crystal; space group; case; method; E_strained − E_unstrained [meV atom⁻¹]; shearing stress (τ) [GPa]
TiAg2MgSe4; I-4; [110], [001] shear strain component = +1.5%; DFT-PBEsol; 0.199; 0.166